Crystal & Space group & Theory & Remark & Result & measured \\
\hline
Mn2Ge3O8 & C2/m & r2SCAN & - & density 5.45 g/cm³; energy above competing phases 9 meV/atom; cohesive energy 5.01 eV/atom & - \\
Ca2HoBiMn4O12 & #6 & r2SCAN & - & density 6.62 g/cm³; energy above competing phases 13 meV/atom; states at Fermi level 0.16 per eV per atom & - \\
Ba2CaRuSe6 & #87 & r2SCAN & - & density 5.340 g/cm³; mean distance to the nearest neighbour 2.737 Å; lattice constant a 6.768 Å; lattice constant c 12.08 Å; mean distance from the Se site to its first shell of neighbours 2.587 Å & - \\
petzite Ag3AuTe2 & - & r2SCAN+rVV10 & - & density 9.25 g/cm³; energy above competing phases 2 meV/atom; cohesive energy 3.13 eV/atom & density 9.214 g/cm³ (petzite, X-ray) \\
a-Te79Sb21 & - & a learned potential & - & density 6.067 g/cm³; number density 28.910 atoms/nm³; mean coordination 3.050 & - \\
NdNiAl2 & #63 & PBEsol & - & density 5.844 g/cm³; mean distance to the nearest neighbour 2.519 Å; lattice constant a 4.057 Å; lattice constant b 10.43 Å; lattice constant c 6.902 Å; mean distance from the Nd site to its 13 nearest neighbours 3.197 Å & - \\
Ho2Cu2In & #127 & r2SCAN & - & density 9.23 g/cm³; energy above competing phases -35 meV/atom; states at Fermi level 0.70 per eV per atom & - \\
amorphous Ni77Y23 & - & r2SCAN & a learned potential made the glass & density 7.52 g/cm³ & - \\
TiSnO4 & Cmmm & r2SCAN & - & density 5.67 g/cm³; energy above competing phases 25 meV/atom; cohesive energy 5.79 eV/atom & - \\
CuGeSi3 & #164 & SCAN & - & density 3.96 g/cm³; states at Fermi level 0.06 per eV per atom & - \\
half-Heusler LuPtSb & F-43m & r2SCAN+rVV10 & - & density 12.08 g/cm³; energy above competing phases -206 meV/atom; cohesive energy 5.80 eV/atom & - \\
Cs6Ga17Ge4As13 & #216 & r2SCAN+rVV10 & - & density 5.54 g/cm³; cohesive energy 3.17 eV/atom; states at Fermi level 0.095 per eV per atom & - \\
LiMg2Bi2 & C2/m & r2SCAN+rVV10 & - & density 5.83 g/cm³; energy above competing phases 95 meV/atom; cohesive energy 2.39 eV/atom; states at Fermi level 0.12 per eV per atom & - \\
a-HfO2-Al2O3-Sc2O3-Ta2O5 (molar ratio 73.4:13.3:8.2:5.1) & - & r2SCAN+rVV10 & a learned potential made the glass & density 7.743 g/cm³; Young's modulus 151.839 GPa; mean coordination of the cations 6.005; mean bond length 2.049 Å; formation energy -3.579 eV/atom & - \\
GaAl3As4 & P-43m & r2SCAN & - & density 4.09 g/cm³; energy above competing phases 3 meV/atom; cohesive energy 3.72 eV/atom & - \\
Gd2W3O12 & #60 & r2SCAN+U & - & density 4.73 g/cm³; energy above competing phases 34 meV/atom & Gd2W3O12 (C2/c): density 7470 kg/m³, or 7.47 g/cm³ \\